[r2SCAN+rVV10] C8H14Cl2N10 in P-1: electric field gradient (EFG) V_zz at chlorine nuclei = 1.61 ×10²¹ V/m², (V_xx − V_yy)/V_zz at the Cl site = 0.92, absolute value of eQV_zz/h at the chlorine nucleus = 3.19 MHz, highest NQR transition frequency for Cl = 1.81 MHz
[r2SCAN+rVV10] film of tetragonal MgSiAs2(110) on tetragonal AgAlS2(110) (remark: not checked against measurements): valence band offset of MgSiAs2 with respect to AgAlS2 = 0.96 eV, conduction band offset of MgSiAs2 with respect to AgAlS2 = -0.12 eV
[DFT (r2SCAN)] FeCo2Sn3 in Pmma: total DOS at the Fermi energy calculated with SOC = 0.53 per eV per atom
[r2SCAN shifted to the HSE06 gap] K3PdIn2O6 in C2/m: RI at 589 nm (close to the ab-plane normal) = 1.99, refractive index along the b axis at 589 nm = 2.19, index of refraction at 8° to the a-axis for a wavelength of 589 nm = 2.21
[DFT (r2SCAN)] LaMgIrSi2 in I-4m2: Re(ε) at 633 nm = 5.3, imaginary permittivity ε″ at 633 nm = 16
[r2SCAN+rVV10] NbS3 in P21/c: second-order elastic constant C44 = 8.9 GPa, second-order elastic constant C55 = 23.1 GPa, second-order elastic constant C66 = 34.6 GPa, second-order elastic constant C15 = -0.4 GPa, second-order elastic constant C25 = 0.6 GPa, second-order elastic constant C35 = 1.1 GPa
[HSE06 with spin–orbit coupling] CdZnSeS in P3m1, free holes: absolute Seebeck coefficient S(T = 900 K) at doping level N = 1e+18 cm⁻³ = 677 uV/K, absolute Seebeck coefficient S(T = 900 K) at doping level N = 1e+19 cm⁻³ = 480 uV/K, absolute Seebeck coefficient S(T = 900 K) at doping level N = 1e+20 cm⁻³ = 290 uV/K, absolute Seebeck coefficient S(T = 900 K) at doping level N = 1e+21 cm⁻³ = 134 uV/K
[MS0] Ti4O5 in I4/m, under biaxial strain of +2% in the (001) plane: electronic DOS in a window of about ±0.2 eV centered on the Fermi energy = 0.491 states/eV per atom
[DFT (r2SCAN)] Chevrel-phase LaMo6Se8: crystallographic density D_x = 7.00 g/cm³
[r2SCAN+rVV10] RbNdS2 in R-3m: frequency of the highest phonon mode = 287 cm^-1, highest LO phonon frequency at Γ = 287 cm^-1, average phonon wavenumber = 153 cm^-1, Debye temperature from the first moment of the phonon density of states = 293 K, max. phononic bandgap width = 21 cm^-1, vibrational energy at 0 K = 28.5 meV/atom
[r2SCAN+rVV10] hexagonal Mg(0001) deposited on L12 ScRh3(100), lattice match 3: work per unit area to separate the interface into two free surfaces = 3.70 J/m^2, shortest interatomic distance across the interface = 2.54 Å, ΔΦ (Mg relative to ScRh3) = -1.06 eV
[DD-RSH-CAM] MgGa2Se2S2 in R-3m, Si-on-Ga substitution (remark: further charges may be stable): charge-state transition level (-1/+1) referenced to the VBM = 2.70 eV, charge-state transition level (-1/+1) under the CBM = 0.29 eV
[r2SCAN+rVV10] C6H12BNO6 in C2221: m_e* = 7.20 m0
[DFT (r2SCAN)] Ca3Co2Ga3 in C2/m: V/N = 21.3 Å^3/atom
[hybrid DFT (HSE06)] CeVSb3 in Pbcm: calculated bandgap = 0.00 eV
[HSE06+BSE] CS2 in P42/mnm: electron–hole binding energy of the lowest direct excitonic state = 2.677 eV, E_X (lowest bright state) = 3.288 eV